Zr3Co4Ge2Si2 (Immm), neutral missing Si atom (v(Si)), 33-atom supercell, referenced to the pure elements | PBEsol | defect formation enthalpy ΔHf 4.2 eV
K2IrF6 (P-3m1), neutral He interstitial, 27-atom cell, from the pure elements | PBEsol | defect formation enthalpy ΔHf 0.7 eV
LaIr2GeP (P4/nmm), neutral missing Ir atom (v(Ir)) (5-fold site), 30-atom supercell, referenced to the pure elements | r2SCAN | defect formation enthalpy ΔHf 1.4 eV
Ca2Ga7Ge (P-4m2), neutral missing Ga atom (v(Ga)) (site 2 of 5), 30-atom supercell, referenced to the pure elements | PBEsol (remark: doubtful) | defect formation enthalpy ΔHf 0.5 eV
RbMgIrCl6 (P312), neutral Kr interstitial, 27-atom cell, from the pure elements | HSE06 (remark: doubtful: it includes the strain energy of another functional's geometry) | defect formation enthalpy ΔHf 0.7 eV
Pb4F7I (Cmcm), neutral I-on-Pb antisite (I(Pb)) (8-fold site), 24-atom supercell, referenced to the pure elements | HSE06 (remark: doubtful: the cell's symmetry or starting geometry may have kept it from a lower structure) | defect formation enthalpy ΔHf 6.4 eV
Pd7ZnAs2Te2 (I4/mmm), neutral Te-on-As antisite (Te(As)), 24-atom supercell, referenced to the pure elements | vdW-DF-C09 (remark: doubtful: it includes the strain energy of another functional's geometry) | defect formation enthalpy ΔHf 0.1 eV
Ca3SiO (Imma), neutral missing Si atom (v(Si)), Si-rich chemical potentials | r2SCAN | defect formation enthalpy ΔHf 3.1 eV
HfIr3B4 (P6_3/m), neutral Ir-on-Hf antisite (Ir(Hf)), 32-atom supercell, referenced to the pure elements | HSE06 (remark: doubtful: it includes the strain energy of another functional's geometry) | defect formation enthalpy ΔHf 4.3 eV
YScTe (P4/nmm), neutral Sc-on-Y antisite (Sc(Y)), 24-atom supercell, referenced to the pure elements | HSE06 (remark: doubtful: it includes the strain energy of another functional's geometry) | defect formation enthalpy ΔHf 0.6 eV
InAl3As3Sb (R3m), neutral As-on-Sb antisite (As(Sb)), 32-atom supercell, referenced to the pure elements | MACE-MPA-0 (machine-learned potential) | defect formation enthalpy ΔHf -0.7 eV
Ba3YSb2O9 (P-3m1), neutral missing O atom (v(O)) (next to 2 Sb), 30-atom supercell, referenced to the pure elements | PBEsol | defect formation enthalpy ΔHf 3.0 eV